First-principles data

Task: estimate the r2SCAN result for Au2Pd (space group I4/mmm).
Answer: unit cell volume 100.5 Å³, number of atoms in the cell 6 and volume per atom 16.76 Å³

Task: estimate the r2SCAN result for YPt2B (space group P6222).
Answer: unit cell volume 195.4 Å³, number of atoms in the cell 12 and volume per atom 16.28 Å³

Task: estimate the PBEsol result for RhIrAl (space group Fmmm).
Answer: unit cell volume 358.5 Å³ and number of formula units Z 8

Q: What does SCAN+rVV10 give for InLaO₃ (space group Imma)?
A: The unit cell volume is 279.7 Å³ and the number of atoms in the cell is 20.

Q: What does HSE06+D3(BJ) give for Ni₂PtSe₆ (space group R3̄)?
A: The unit cell volume (hexagonal axes) is 475.2 Å³, the number of atoms in the cell is 27 and the volume per atom is 17.60 Å³.

Task: estimate the HSE06 result for AlLiO₄Si (space group I4̄).
Answer: unit cell volume (Z = 2) 162.3 Å³

Q: What does r2SCAN+D3(BJ) give for AlGa₃InSb₅ (space group R3m)?
A: The unit cell volume (hexagonal axes) is 892.4 Å³ and the number of atoms in the cell is 30.

Q: What does r2SCAN-L give for AuCuZn (space group P3m1)?
A: The unit cell volume (3 atoms) is 44.06 Å³.

Task: estimate the r2SCAN result for ordered Ta₀.₂₅Nb₀.₇₅N (space group Pmm2).
Answer: unit cell volume 85.22 Å³ and number of atoms in the cell 8

Task: estimate the LDA result for SnMoS4 (space group P2/m).
Answer: unit cell volume (6 atoms) 115.5 Å³

Q: What does r2SCAN+rVV10 give for Hg₂KMo₂NbSe₄Te₂ (space group Amm2)?
A: The unit cell volume is 580.8 Å³ and the number of atoms in the cell is 24.

Q: What does HSE06 give for O₁₂S₃Sc₂ (space group R3̄c)?
A: The unit cell volume (hexagonal axes, 102 atoms) is 1517 Å³.

Task: estimate the RPBE result for S₃SeZn₄ (space group P4̄3m).
Answer: unit cell volume 173.9 Å³, number of formula units Z 1 and volume per atom 21.74 Å³

Q: What does PBEsol give for BeCo (space group Pm3̄m)?
A: The unit cell volume is 17.10 Å³ and the number of atoms in the cell is 2.

Task: estimate the r2SCAN result for EuGe₂ (space group Cmmm).
Answer: unit cell volume 141.5 Å³ and number of atoms in the cell 6

Task: estimate the r2SCAN result for Nb8C (space group C2/m).
Answer: unit cell volume 304.6 Å³, number of formula units Z 2 and volume per atom 16.92 Å³

Q: What does r2SCANh give for CuKO₂ (space group Cmcm)?
A: The unit cell volume is 273.3 Å³ and the number of atoms in the cell is 16.

Task: estimate the r2SCAN result for Mg4Rh2Ag3 (space group P-3m1).
Answer: unit cell volume 146.1 Å³ and number of formula units Z 1

Task: estimate the PBEsol result for ordered Ti₀.₅Zr₀.₅C (space group P4/mmm).
Answer: unit cell volume (4 atoms) 45.65 Å³ and volume per atom 11.41 Å³

Task: estimate the r2SCAN+rVV10 result for NiRu₂ (space group P3̄m1).
Answer: unit cell volume (3 atoms) 37.86 Å³ and volume per atom 12.62 Å³

Q: What does r2SCAN+rVV10 give for InTe₅ (space group Cm)?
A: The unit cell volume (Z = 2) is 375.4 Å³.

Task: estimate the r2SCAN+rVV10 result for Br₅Na₂Pt (space group Cmcm).
Answer: unit cell volume (Z = 4) 932.5 Å³

Task: estimate the MACE-MPA-0 (machine-learned potential) result for As₃CsHgO₆ (space group R3).
Answer: unit cell volume (hexagonal axes, Z = 3) 710.1 Å³

Task: estimate the LDA result for BeCN₂ (space group I4̄m2).
Answer: unit cell volume (Z = 2) 72.65 Å³

Task: estimate the r2SCAN result for ZrAu2 (space group I4/mmm).
Answer: unit cell volume 112.6 Å³ and number of formula units Z 2

Q: What does SevenNet-l3i5 (machine-learned potential) give for Ti6Zn2AlIn3 (space group I4mm)?
A: The unit cell volume is 418.9 Å³ and the number of formula units Z is 2.

Task: estimate the PBEsol result for Ta2CoAl3 (space group P63/mmc).
Answer: unit cell volume (12 atoms) 172.5 Å³

Q: What does SCAN+rVV10 give for BiCsSe₂ (space group R3̄m)?
A: The unit cell volume (hexagonal axes, Z = 3) is 404.5 Å³.

Task: estimate the r2SCAN result for rock salt ClLi (space group Fm3̄m).
Answer: unit cell volume (Z = 4) 132.0 Å³

Task: estimate the PBE result for In (space group R-3m).
Answer: unit cell volume (hexagonal axes, 3 atoms) 83.41 Å³

Task: estimate the r2SCAN+D3(BJ) result for C₃₄H₁₆ (space group P2₁/c).
Answer: unit cell volume 899.4 Å³ and number of atoms in the cell 100

Q: What does MACE-MPA-0 (machine-learned potential) give for KNdO2 (space group R-3m)?
A: The unit cell volume (hexagonal axes, Z = 3) is 220.4 Å³.